AcGe2 (Cmmm)
functional: r²SCAN
magnetic moment: 0.00 μB/formula unit

CoRu7 (P-6m2)
functional: DFT-LDA
remark: other calculations of this phase find no net moment
magnetic moment: 1.01 μB/formula unit

SnPt3Ni3Te2 (I4mm)
functional: r²SCAN
magnetic moment: 0.00 μB/formula unit

PbTh3N (Pm-3m)
functional: r²SCAN
magnetic moment: 0.00 μB/formula unit

CuDyGe2 (Cmcm)
functional: r²SCAN
remark: 4f moments left out
magnetic moment: 0.00 μB/formula unit

Zn7Tc6Ca2 (P31m)
functional: r²SCAN
magnetic moment: 0.00 μB/formula unit

In3Hg3Sc2 (Pmmm)
functional: r²SCAN+rVV10
magnetic moment: 0.00 μB/formula unit

Ag2KAsO4 (I-42m)
functional: r²SCAN+rVV10
magnetic moment: 0.00 μB/formula unit

CrV3B8 (P6/mmm)
functional: r²SCAN
remark: another spin order may be lower
magnetic moment: 0.80 μB/formula unit

K4Hg2PoSe (R-3m)
functional: r²SCAN+rVV10
magnetic moment: 0.00 μB/formula unit

Np2Na2O7 (P21/c)
functional: r²SCAN+U
magnetic moment: 0.00 μB/formula unit

Ta5Ni4Os3 (P4/mmm)
functional: r²SCAN
magnetic moment: 0.00 μB/formula unit

Al8Co4Hf (I4/mmm)
functional: GGA-PBE
magnetic moment: 0.00 μB/formula unit

Sc2Mn2Ni3Rh (Fmmm)
functional: HSE
remark: doubtful: the cell isn't fully relaxed; another spin order may be lower
magnetic moment: 9.89 μB/formula unit

InZnAg3 (P-1)
functional: r²SCAN
magnetic moment: 0.00 μB/formula unit

GaCs6Sb3 (P21/m)
functional: HSE06+D3
magnetic moment: 0.00 μB/formula unit

Sc15Mg8BiO32 (R-3m)
functional: r²SCAN0
magnetic moment: 0.00 μB/formula unit

P2O3S2 (Pnn2)
functional: r²SCAN+rVV10
magnetic moment: 0.00 μB/formula unit

BiMg2KTe (Pnma)
functional: HSE06+D3
magnetic moment: 0.00 μB/formula unit

monoclinic Co2Na2TeO6
functional: r²SCAN
remark: other calculations of this phase find no net moment
magnetic moment: 6.00 μB/formula unit

InCuSi2P4 (I-42m)
functional: HSE06+D3
magnetic moment: 0.00 μB/formula unit

In2NiCa (Cmcm)
functional: r²SCAN+rVV10
magnetic moment: 0.00 μB/formula unit

Na2AgMnO3 (P42/mnm)
functional: PBE+U
remark: another spin order may be lower
magnetic moment: 3.79 μB/formula unit

AlGa5Mn6 (Cmmm)
functional: r²SCAN
remark: other calculations of this phase find no net moment
magnetic moment: 17.00 μB/formula unit

Al2CoSi (P21/c)
functional: r²SCAN
magnetic moment: 0.00 μB/formula unit

VF4 (Fdd2)
functional: r²SCAN+U+rVV10
magnetic moment: 1.0 μB/formula unit

As2Te3 (P-3m1)
functional: r²SCAN+D4
magnetic moment: 0.00 μB/formula unit

VBiAs2Br2 (Pmm2)
functional: PBE+D3(BJ)
magnetic moment: 0.01 μB/formula unit

Yb2KF7 (Cmmm)
functional: r²SCAN
magnetic moment: 2.0 μB/formula unit

Ni2TiMg2 (P-3m1)
functional: r²SCAN
magnetic moment: 0.00 μB/formula unit

Ir2BaP2 (P3221)
functional: r²SCAN+rVV10
magnetic moment: 0.00 μB/formula unit

Ba3BP3O12 (Ibca)
functional: r²SCAN
magnetic moment: 0.00 μB/formula unit